Calculated properties

r2SCAN meta-GGA run on Ta2WMn (Fm-3m, No. 225) finished: states at the Fermi level = 0.49 per eV per atom
r2SCAN+rVV10 run on BaSbI (Cmcm, No. 63) finished: states at the Fermi level = 0.13 per eV per atom
r2SCAN meta-GGA run on Sc3P (Cmcm, No. 63) finished: states at the Fermi level = 0.74 per eV per atom
r2SCAN meta-GGA run on TaFeB (P-62m, No. 189) finished: states at the Fermi level = 0.39 per eV per atom
r2SCAN meta-GGA run on Zr6Ni16Ge7 (Fm-3m) finished: states at the Fermi level = 0.58 per eV per atom
r2SCAN meta-GGA run on Ag4Te2Se (C2/m, No. 12) finished: states at the Fermi level = 0.15 per eV per atom
r2SCAN meta-GGA run on Y3FeC3 (Cmcm, No. 63) finished: states at the Fermi level = 0.32 per eV per atom
r2SCAN meta-GGA run on η-carbide-type W3Fe3N finished: states at the Fermi level = 0.75 per eV per atom
r2SCAN meta-GGA run on HfCo2Ga3 (P6/mmm, No. 191) finished: states at the Fermi level = 0.33 per eV per atom
r2SCAN meta-GGA run on CaRhPtAl5 (Imm2, No. 44) finished: states at the Fermi level = 0.41 per eV per atom
r2SCAN meta-GGA run on HfTi3Si4 (Pm, No. 6) finished: states at the Fermi level = 0.24 per eV per atom
r2SCAN meta-GGA run on YbZrAs2 (R-3m, No. 166) finished: states at the Fermi level = 0.38 per eV per atom
r2SCAN meta-GGA run on PuCu2Si2 (I4/mmm, No. 139) finished: states at the Fermi level = 0.34 per eV per atom
r2SCAN meta-GGA run on Sc2RhAs2 (P63/mmc) finished: states at the Fermi level = 0.25 per eV per atom
r2SCAN meta-GGA run on CoPd3Al6 (P3m1, No. 156) finished: states at the Fermi level = 0.31 per eV per atom
r2SCAN meta-GGA run on La8IrZn2 (C2/m, No. 12) finished: states at the Fermi level = 0.84 per eV per atom
r2SCAN meta-GGA run on La2YRh4Ga3 (P-4m2, No. 115) finished: states at the Fermi level = 0.64 per eV per atom
r2SCAN meta-GGA run on Ba3Co4Ga4 (I-42m, No. 121) finished: states at the Fermi level = 0.60 per eV per atom
r2SCAN meta-GGA run on Ti2GaGe (P21/m, No. 11) finished: states at the Fermi level = 0.49 per eV per atom
r2SCAN meta-GGA run on Mg2PdAgAu4 (P4/mmm) finished: states at the Fermi level = 0.30 per eV per atom
r2SCAN+rVV10 run on Sn3AsTeS (P21/m, No. 11) finished: states at the Fermi level = 0.31 per eV per atom
r2SCAN+rVV10 run on Sr6RhIr (C2/m, No. 12) finished: states at the Fermi level = 0.61 per eV per atom
r2SCAN meta-GGA run on NiPt3Ge4 (Pm, No. 6) finished: states at the Fermi level = 0.29 per eV per atom
r2SCAN meta-GGA run on Ti3Ta2C4 (C2/m, No. 12) finished: states at the Fermi level = 0.28 per eV per atom